Simulation summary

We ran DFT-r2SCAN on tetragonal CaGa₄Ni₄ in P4₂/nmc and found that its width of hyperbolic range is 0.00 eV and its mean interband ε2 from 800 to 2500 nm is 33.

We ran DFT-r2SCAN on triclinic AgAl₆ in P1̄ and found that its width of hyperbolic range is 0.00 eV and its mean interband ε2 from 800 to 2500 nm is 56.

When hexagonal Ga₃Ir₂Mg₃Rh in P6̄2m is calculated with DFT-r2SCAN, the width of hyperbolic range is 0.00 eV and the mean interband ε2 from 800 to 2500 nm is 28.

We ran r2SCAN+rVV10 on tetragonal La₅OP₄ in I4 and found that its width of hyperbolic range is 0.00 eV and its mean interband ε2 from 800 to 2500 nm is 3.1.

We ran DFT-r2SCAN on Sr2NiPt3Al4 in P-4m2 and found that its width of hyperbolic range is 0.00 eV and its mean interband ε2 from 800 to 2500 nm is 41.

When hexagonal AgAl₃Sn₂Y₃ in P6̄2m is calculated with DFT-r2SCAN, the width of hyperbolic range is 0.00 eV and the mean interband ε2 from 800 to 2500 nm is 28.

We ran DFT-r2SCAN on hexagonal PbPdPr in P6̄2m and found that its width of hyperbolic range is 0.00 eV and its mean interband ε2 from 800 to 2500 nm is 34.

We ran DFT-r2SCAN on orthorhombic CoFe₆Ir in Cmmm and found that its width of hyperbolic range is 0.00 eV and its mean interband ε2 from 800 to 2500 nm is 38.